Simulation summary

CaZrP$_{2}$ (#166) / PET-OMAD-S (machine-learned potential) / absolute entropy at 298.15 K: 106.80 J/(mol K)
Mn$_{2}$Co$_{3}$IrAl$_{2}$ (#115) / r2SCAN / formation energy relative to the convex hull: 37 meV atom⁻¹ / E$_{coh}$: 4.83 eV per atom / density of states at the Fermi energy: 0.40 per eV per atom / band value of the electronic specific heat coefficient: 7.60 mJ/(mol K²) / theoretical density: 9.20 g/cm3 / formation energy per atom including spin-orbit coupling: -0.464 eV per atom
Cu$_{3}$VTeS$_{3}$ (#160) / r2SCAN / heat capacity at 50 K and constant volume: 48.8 J/(mol K) / heat capacity at 100 K and constant volume: 105.6 J/(mol K) / heat capacity at 200 K and constant volume: 160.8 J/(mol K) / heat capacity at 298 K and constant volume: 179.2 J/(mol K) / heat capacity at 600 K and constant volume: 194.4 J/(mol K) / heat capacity at 1000 K and constant volume: 197.6 J/(mol K)
SrCaCuGe2Si (Fmmm) / r2SCAN / formation energy relative to the convex hull: 8 meV atom⁻¹ / E$_{coh}$: 3.96 eV per atom / density of states at the Fermi energy: 0.16 per eV per atom / band value of the electronic specific heat coefficient: 2.28 mJ/(mol K²) / theoretical density: 4.54 g/cm3
Ti2AuAl (P4/mmm) / r2SCAN / formation energy relative to the convex hull: 71 meV atom⁻¹ / E$_{coh}$: 4.54 eV per atom / density of states at the Fermi energy: 0.55 per eV per atom / band value of the electronic specific heat coefficient: 5.20 mJ/(mol K²) / theoretical density: 8.02 g/cm3 / formation energy per atom including spin-orbit coupling: -0.466 eV per atom
BaSr$_{2}$Zn$_{4}$ (#71) / r2SCAN / formation energy relative to the convex hull: 24 meV atom⁻¹ / E$_{coh}$: 1.84 eV per atom / density of states at the Fermi energy: 0.83 per eV per atom / band value of the electronic specific heat coefficient: 13.65 mJ/(mol K²) / theoretical density: 4.52 g/cm3
BaPd3Au9 (C2/m) / r2SCAN / formation energy relative to the convex hull: 21 meV atom⁻¹ / E$_{coh}$: 3.75 eV per atom / density of states at the Fermi energy: 0.33 per eV per atom / band value of the electronic specific heat coefficient: 10.0 mJ/(mol K²) / theoretical density: 14.98 g/cm3 / formation energy per atom including spin-orbit coupling: -0.268 eV per atom
RbEuO$_{2}$ (#166) / r2SCAN / heat capacity at 50 K and constant volume: 26.0 J/(mol K) / heat capacity at 100 K and constant volume: 52.8 J/(mol K) / heat capacity at 200 K and constant volume: 80.4 J/(mol K) / heat capacity at 298 K and constant volume: 90.0 J/(mol K) / heat capacity at 600 K and constant volume: 97.2 J/(mol K) / heat capacity at 1000 K and constant volume: 98.8 J/(mol K)
zinc-blende magnesium selenide (MgSe), external pressure of 1.5 GPa / r2SCAN / directionally averaged linear coefficient of thermal expansion (CTE) at 300 K: 4.096 10⁻⁶/K / heat-capacity-weighted average of the mode Grüneisen parameters at 300 K: 0.468 / heat capacity C$_{p}$ at 300 K: 45.60 J/(mol K) / absolute entropy at 298.15 K: 63.38 J/(mol K) [measured: MgSe (phase not stated) at ambient pressure: standard entropy 62.8 J/(mol K) (298 K); MgSe (rock salt, Fm-3m) at ambient pressure: heat capacity 47.98 J/(mol K) (298 K)]
Ba2AlTaO6 (R-3m) / r2SCAN / vibrational entropy at 50 K: 18 J/(mol K) / vibrational entropy at 100 K: 61 J/(mol K) / vibrational entropy at 200 K: 146 J/(mol K) / vibrational entropy at 298 K: 217 J/(mol K) / vibrational entropy at 600 K: 368 J/(mol K) / vibrational entropy at 1000 K: 490 J/(mol K)
Heusler Co2FeGe (Fm-3m) / r2SCAN / formation energy relative to the convex hull: 0.0 meV atom⁻¹ / E$_{coh}$: 4.70 eV per atom / density of states at the Fermi energy: 0.15 per eV per atom / band value of the electronic specific heat coefficient: 1.44 mJ/(mol K²) / theoretical density: 8.82 g/cm3
CaPd$_{2}$Al$_{3}$ (#191) / r2SCAN / formation energy relative to the convex hull: 49 meV atom⁻¹ / E$_{coh}$: 4.27 eV per atom / density of states at the Fermi energy: 0.51 per eV per atom / band value of the electronic specific heat coefficient: 7.20 mJ/(mol K²) / theoretical density: 5.16 g/cm3
florenskyite (TiFeP) / r2SCAN / vibrational entropy at 50 K: 2.1 J/(mol K) / vibrational entropy at 100 K: 13.5 J/(mol K) / vibrational entropy at 200 K: 43.2 J/(mol K) / vibrational entropy at 298 K: 67.2 J/(mol K) / vibrational entropy at 600 K: 115.5 J/(mol K) / vibrational entropy at 1000 K: 153.0 J/(mol K)
ordered PtSe$_{0.25}$S$_{0.75}$ (#115) / r2SCAN / vibrational entropy at 50 K: 6.8 J/(mol K) / vibrational entropy at 100 K: 19.6 J/(mol K) / vibrational entropy at 200 K: 41.8 J/(mol K) / vibrational entropy at 298 K: 58.4 J/(mol K) / vibrational entropy at 600 K: 91.0 J/(mol K) / vibrational entropy at 1000 K: 116.0 J/(mol K)
CaMg3Pd4 (P4/mmm) / r2SCAN / formation energy relative to the convex hull: 44 meV atom⁻¹ / E$_{coh}$: 3.61 eV per atom / density of states at the Fermi energy: 0.33 per eV per atom / band value of the electronic specific heat coefficient: 6.24 mJ/(mol K²) / theoretical density: 6.54 g/cm3
TaVPd4 (C2/m) / r2SCAN / formation energy relative to the convex hull: 15 meV atom⁻¹ / E$_{coh}$: 5.23 eV per atom / density of states at the Fermi energy: 0.44 per eV per atom / band value of the electronic specific heat coefficient: 6.18 mJ/(mol K²) / theoretical density: 12.08 g/cm3 / formation energy per atom including spin-orbit coupling: -0.393 eV per atom
Sr$_{2}$MnAlTe$_{5}$ (#36) / r2SCAN+rVV10 / formation energy relative to the convex hull: 73 meV atom⁻¹ / E$_{coh}$: 3.75 eV per atom / density of states at the Fermi energy: 0.21 per eV per atom / band value of the electronic specific heat coefficient: 4.50 mJ/(mol K²) / theoretical density: 5.18 g/cm3 / formation energy per atom including spin-orbit coupling: -1.121 eV per atom
CaY$_{2}$Cu$_{2}$Al$_{7}$ (#166) / r2SCAN / formation energy relative to the convex hull: 0.0 meV atom⁻¹ / E$_{coh}$: 4.09 eV per atom / density of states at the Fermi energy: 0.38 per eV per atom / band value of the electronic specific heat coefficient: 10.7 mJ/(mol K²) / theoretical density: 3.98 g/cm3
Hf$_{2}$PtCu (#11) / r2SCAN / formation energy relative to the convex hull: 3 meV atom⁻¹ / E$_{coh}$: 6.27 eV per atom / density of states at the Fermi energy: 0.57 per eV per atom / band value of the electronic specific heat coefficient: 5.36 mJ/(mol K²) / theoretical density: 14.33 g/cm3 / formation energy per atom including spin-orbit coupling: -0.706 eV per atom
CoPdAl2 (Fm-3m) / a learned potential, quasi-harmonic to first order, at constant pressure, without any electrons' part, on a structure that the potential relaxed and DFT didn't / molar heat capacity C$_{p}$ at 300 K using a machine-learning force field: 92.0 J/(mol K)
CuGa2 with Zn on 1 of 7 Cu sites and Pb on 3 of 14 Ga sites / r2SCAN (remark: it fails the test of stability) / relative volume of formation: -1.79 % / formation energy (E$_{form}$): 0.0325 eV/atom / decomposition energy (compound minus competing phases): 0.103 eV/atom
Fe$_{2}$Rh$_{3}$ (#164) / r2SCAN / formation energy relative to the convex hull: 126 meV atom⁻¹ / E$_{coh}$: 5.19 eV per atom / density of states at the Fermi energy: 0.79 per eV per atom / band value of the electronic specific heat coefficient: 9.30 mJ/(mol K²) / theoretical density: 10.3 g/cm3
Nb$_{2}$AlN (#194) / PBEsol+DMFT / electronic heat capacity coefficient: 2.928 mJ/(mol K²)
MoAl$_{3}$ (#12) / r2SCAN / formation energy relative to the convex hull: 0.0 meV atom⁻¹ / E$_{coh}$: 4.46 eV per atom / density of states at the Fermi energy: 0.02 per eV per atom / band value of the electronic specific heat coefficient: 0.24 mJ/(mol K²) / theoretical density: 4.91 g/cm3
NiRhSn$_{4}$ (#140) / r2SCAN / formation energy relative to the convex hull: 109 meV atom⁻¹ / E$_{coh}$: 4.02 eV per atom / density of states at the Fermi energy: 0.37 per eV per atom / band value of the electronic specific heat coefficient: 5.28 mJ/(mol K²) / theoretical density: 9.01 g/cm3 / formation energy per atom including spin-orbit coupling: -0.162 eV per atom
CaVNiAs2 (I-4m2) / r2SCAN / formation energy relative to the convex hull: 27 meV atom⁻¹ / E$_{coh}$: 4.22 eV per atom / density of states at the Fermi energy: 0.35 per eV per atom / band value of the electronic specific heat coefficient: 4.10 mJ/(mol K²) / theoretical density: 5.41 g/cm3
LaSiTe$_{3}$ (#148) / r2SCAN+rVV10, harmonic, at constant volume / r2SCAN harmonic phonon heat capacity at 298 K: 117.5 J/(mol K)
TlBi$_{3}$F$_{10}$ (#225) / r2SCAN / vibrational entropy at 50 K: 66 J/(mol K) / vibrational entropy at 100 K: 174 J/(mol K) / vibrational entropy at 200 K: 350 J/(mol K) / vibrational entropy at 298 K: 473 J/(mol K) / vibrational entropy at 600 K: 707 J/(mol K) / vibrational entropy at 1000 K: 883 J/(mol K)
BaPt$_{2}$P$_{3}$ (#14) / r2SCAN / heat capacity at 50 K and constant volume: 46.2 J/(mol K) / heat capacity at 100 K and constant volume: 79.8 J/(mol K) / heat capacity at 200 K and constant volume: 117.0 J/(mol K) / heat capacity at 298 K and constant volume: 132.6 J/(mol K) / heat capacity at 600 K and constant volume: 144.6 J/(mol K) / heat capacity at 1000 K and constant volume: 147.6 J/(mol K)
double perovskite Sr$_{2}$InReO$_{6}$ / r2SCAN / vibrational entropy at 50 K: 18 J/(mol K) / vibrational entropy at 100 K: 67 J/(mol K) / vibrational entropy at 200 K: 163 J/(mol K) / vibrational entropy at 298 K: 239 J/(mol K) / vibrational entropy at 600 K: 395 J/(mol K) / vibrational entropy at 1000 K: 518 J/(mol K)
Gd$_{2}$Mg$_{2}$O$_{5}$ (#164) / PET-OMat, harmonic, on a structure that the potential relaxed and DFT didn't / upper edge divided by lower edge of the lowest-frequency gap in the phonon spectrum computed with a machine-learning force field (1 without a gap): 1 / zero-point energy from a machine-learned potential: 58.6 meV atom⁻¹ / harmonic lattice entropy at 298 K from ML force field phonons: 190.8 J/(mol K)
Y3IrPdAgIn3 (P-6) / r2SCAN / formation energy relative to the convex hull: 0.0 meV atom⁻¹ / E$_{coh}$: 4.50 eV per atom / density of states at the Fermi energy: 0.54 per eV per atom / band value of the electronic specific heat coefficient: 11.34 mJ/(mol K²) / theoretical density: 8.52 g/cm3 / formation energy per atom including spin-orbit coupling: -0.756 eV per atom